compound; space group; functional; result
KNaLi2Se2; P4mm; PET-MAD-S 1.6 (machine-learned potential); "conventional cell volume 135.1 Å³; number of formula units Z 1; volume per atom 22.52 Å³"
MgSn2(BO3)2; #147; r2SCAN+rVV10; "conventional cell volume 148.3 Å³; number of formula units Z 1"
Al6P4SbAs; Pm; GFN1-xTB (tight binding); "conventional cell volume 262.8 Å³; number of atoms in the cell 12; volume per atom 21.90 Å³"
AlBN2; #8; DFT-PBEsol; conventional cell volume (Z = 4) 138.3 Å³
TiSiO4; #164; WC; "conventional cell volume 245.4 Å³; number of atoms in the cell 12; volume per atom 20.45 Å³"
BaF2; #129; r2SCAN0; conventional cell volume (Z = 2) 107.6 Å³
WNbS2Se2; #156; PBE+D3(BJ); "conventional cell volume 115.4 Å³; number of atoms in the cell 6"
Cd3SnZnSe5; R3m; DFT-PBEsol; conventional cell volume (hexagonal axes, 30 atoms) 666.9 Å³
Rb2NiAuO4; #38; DFT-r2SCAN; "conventional cell volume 330.7 Å³; number of atoms in the cell 16; volume per atom 20.67 Å³"
Ta5NbN3; #8; DFT-r2SCAN; conventional cell volume (18 atoms) 240.4 Å³
NiZnS2; #12; DFT-PBEsol; "conventional cell volume 125.7 Å³; number of atoms in the cell 8"
K3Ag2F7; #68; DFT-r2SCAN; conventional cell volume (48 atoms) 809.3 Å³
Pd3CuGa2; #123; LAK; "conventional cell volume 89.62 Å³; number of formula units Z 1"
HgO; #223; DFT-r2SCAN; conventional cell volume (Z = 6) 261.0 Å³
Zr2SnO5; P21/c; r2SCAN+rVV10; conventional cell volume (Z = 4) 419.2 Å³
Ca2Ni3AuGe4; #115; DFT-r2SCAN; "conventional cell volume 170.1 Å³; number of formula units Z 1"
RuCuAl; #74; DFT-PBEsol; "conventional cell volume 153.5 Å³; number of formula units Z 4"
SmCu2In; Fm-3m; DFT-r2SCAN; "conventional cell volume 296.6 Å³; number of atoms in the cell 16"
CaMgC2N4; #12; DFT-PBEsol; "conventional cell volume 200.0 Å³; number of atoms in the cell 16"
2H-TaS2; -; HSE06+D3(BJ); "conventional cell volume 107.9 Å³; number of atoms in the cell 6"
La3ZnIn2; #164; DFT-r2SCAN; "conventional cell volume 357.7 Å³; number of formula units Z 2"
LiAl(CN2)2; I-42d; r2SCAN+D4; conventional cell volume (32 atoms) 396.2 Å³
PbMgCl6; #5; r2SCAN+rVV10; conventional cell volume (Z = 2) 417.8 Å³
Ga3AlN3As; #156; PET-OMAD-S (machine-learned potential); "conventional cell volume (8 atoms) 107.6 Å³; volume per atom 13.45 Å³"